DFT-r2SCAN predicts that triclinic Ir1 Ru5 Ti8 (P1) has a cell volume (14 atoms) of 205.7 Å³.
rev-vdW-DF2 predicts that orthorhombic Fe1 O3 Si1 (Pbca) (remark: it relaxed far from the starting structure) has a cell volume V (80 atoms) of 888.0 Å³ and a volume per atom of 11.10 Å³.
r²SCAN+rVV10 gives C17H10FN3O2 (P-1) a cell volume V of 628.3 Å³, a number of formula units Z of 2 and a volume per atom of 9.520 Å³.
DFT-PBEsol predicts that GaAsO3 (R3m) has a unit cell volume (hexagonal axes) of 186.5 Å³ and a number of formula units Z of 3.
PET-OMat-S (machine-learned potential) gives eta carbide (Fe2C) a cell volume V of 56.90 Å³ and a number of atoms in the cell of 6.
DFT-r2SCAN gives hexagonal Al2 Sc1 (P63/mmc) a unit cell volume of 215.6 Å³ and a number of atoms in the cell of 12.
PET-OMat-S (machine-learned potential) predicts that orthorhombic Au2 Ge3 Sr2 (Cmcm) has a unit-cell volume (28 atoms) of 664.9 Å³.
DFT-PBEsol predicts that cubic Pd1 Ru3 (Pm-3m) has a unit cell volume of 54.33 Å³ and a number of atoms in the cell of 4.
DFT-PBEsol gives rhombohedral Al1 Ga1 O6 Y2 (R3) a cell volume V (hexagonal axes) of 345.6 Å³ and a number of formula units Z of 3.
DFT-PBE predicts that trigonal Li2 Na2 Se3 Te1 (P3m1) has a cell volume of 195.6 Å³, a number of formula units Z of 1 and a volume per atom of 24.45 Å³.
DFT-PBE predicts that cubic Al1 Sb1 (F-43m) has a unit cell volume of 241.1 Å³ and a number of formula units Z of 4.
DFT-PBEsol predicts that orthorhombic Al1 Ge1 Nb2 Si1 (Imm2) has a conventional cell volume of 156.8 Å³, a number of atoms in the cell of 10 and a volume per atom of 15.68 Å³.
r²SCAN+rVV10 gives tetragonal Cl7 Cs2 In1 Mg2 (I4/mmm) a cell volume V of 667.0 Å³ and a number of formula units Z of 2.
DFT-r2SCAN predicts that cubic Cr1 Rh3 (Pm-3m) has a unit-cell volume (4 atoms) of 54.50 Å³.
rev-vdW-DF2 predicts that monoclinic As1 Cl1 S1 (P21/c) has a cell volume V (Z = 4) of 287.5 Å³.
DFT-r2SCAN predicts that trigonal AlSi12C12NH (P-3m1) has a conventional cell volume (Z = 2) of 560.0 Å³.
PET-MAD-S 1.6 (machine-learned potential) predicts that monoclinic Al1 Ga2 N4 Sc1 (Pm) has a cell volume of 94.82 Å³ and a number of formula units Z of 1.
DFT-PBEsol gives cubic Al1 Hf1 Ir1 Mg1 (F-43m) a volume of the unit cell of 257.5 Å³ and a number of atoms in the cell of 16.
SevenNet-0 (machine-learned potential) predicts that monoclinic Al1 Ga2 O12 P3 (C2) has a volume of the unit cell (Z = 2) of 492.9 Å³ and a volume per atom of 13.69 Å³.
DFT-r2SCAN predicts that BaSr2CaPt (P4/mmm) has a cell volume V (5 atoms) of 214.1 Å³.
DFT-r2SCAN gives CuCr2IO6 (R3) a volume of the unit cell (hexagonal axes) of 325.9 Å³ and a number of formula units Z of 3.
SevenNet-0+D3(BJ) (machine-learned potential) gives tetragonal Al2 Ga1 N4 Y1 (P-42m) a volume of the unit cell (Z = 1) of 100.6 Å³.
PBE+U predicts that monoclinic Al1 Cu1 O8 W2 (P2) has a conventional cell volume (12 atoms) of 130.2 Å³ and a volume per atom of 10.85 Å³.
DFT-r2SCAN gives ZrTiVN4 (Cmc21) a unit-cell volume of 282.0 Å³ and a number of formula units Z of 4.